At the r2SCAN+rVV10 level, C₄₀H₂₄CuN₆O₆ [No. 2] shows a hydrostatic pressure coefficient of the energy gap of 11.8 meV/GPa, a calculated band-gap deformation potential dE_g/d ln V of -0.15 eV, a calculated volume deformation potential of the minimum direct band gap of -0.75 eV and a modulus of hydrostatic compression of 12.6 GPa. At the DFT-r2SCAN level, Al₂PtPd₈ [No. 12] shows a ratio of absorption cross-section to particle volume for a small sphere suspended in water at wavelengths of 400 to 700 nm of 19 μm²/μm³ and a ratio of absorption cross-section to particle volume for a small sphere suspended in water at wavelengths of 700 to 1350 nm of 3.9 μm²/μm³. At the DFT-HSE06 level, TcTiCa₂O₆ [No. 14] shows a calculated minimum direct band gap of 2.41 eV. According to DFT-r2SCAN, Au3Sn3Bi [R-3] has a formation energy from the elements of 0.00 eV atom⁻¹. At the DFT-r2SCAN level, Pa₂AlMnO₈ [No. 12] shows a closest Al–O contact distance of 1.85 Å, a closest Mn–O contact distance of 1.87 Å and a closest Pa–O contact distance of 2.05 Å. At the r2SCAN+rVV10 level, SrBa₃S₄ [No. 65] shows a me* of 0.47 mₑ. At the DFT-r2SCAN level, Al₂ZrGe₂ [No. 63] shows an average volume of zirconium atoms by Bader partitioning of 14.8 Å3, an average volume of aluminum atoms by Bader partitioning of 13.8 Å3 and an average volume of germanium atoms by Bader partitioning of 22.3 Å3. At the DFT-r2SCAN level, ScLi₃O₃ [No. 148] shows a G of 78 GPa and a modulus of elasticity in tension of 189 GPa. At the DFT-r2SCAN level, Sr3Cu2O5 [Immm] shows an a-axis lattice constant of 3.490 Å, a b of 3.927 Å, a cell length c of 20.46 Å, a ρ of 5.565 g/cm³ and an average nearest-neighbor distance of 2.135 Å. At the DFT-r2SCAN level, IrMgY₂O₆ [No. 14] shows a square root of the a-axis mean-square displacement of Ir at 298 K of 0.054 Å, an rms displacement u_rms of Ir along [010] at T = 298 K of 0.050 Å, an rms vibrational amplitude of iridium in the c direction at 298 K of 0.054 Å, a square root of the a-axis mean-square displacement of O at 298 K of 0.079 Å, an rms displacement u_rms of O along [010] at T = 298 K of 0.075 Å and an rms vibrational amplitude of oxygen in the c direction at 298 K of 0.081 Å. At the r2SCAN with the coupling to phonons level, Cd₄YBa [No. 191] shows a γ (r2SCAN) of 14.81 mJ/(mol K²). According to r2SCAN+rVV10, B₀.₆₄C₀.₂₇₉N₀.₀₈₁:H glass (14 at.% H, ρ = 2.151 g/cm³) (remark: a learned potential made the glass) has a modulus of elasticity in tension of 237.117 GPa, an average CN of 4.395, an average distance between bonded atoms of 1.670 Å, an E_form of 0.092 eV atom⁻¹ and a p of -1.082 GPa. At the DFT-r2SCAN level, Zn₂Co₃Y [No. 191] shows a formation energy from the elements of -0.17 eV atom⁻¹. According to DFT-r2SCAN, ZrFe4In [F-43m] has an absorptive part of the interband relative permittivity at 3 eV of 15 and an absorptive part of the interband relative permittivity at 5 eV of 8.9. According to DFT-r2SCAN, In₇Cu₄Y₃ [No. 12] has a formation energy from the elements of -0.36 eV atom⁻¹. According to DFT-r2SCAN, IrIn₆O₁₂ [No. 148] has an In-projected mean phonon frequency of 163 cm⁻¹, an Ir-projected mean phonon frequency of 201 cm⁻¹ and an O-projected mean phonon frequency of 430 cm⁻¹.